Calculated properties

cubic Sc4AsN3 [Pm-3m]
functional: GGA-PBEsol
bulk modulus: 153 GPa

ZrPd8 [I4/mmm]
functional: r²SCAN
bulk modulus: 182 GPa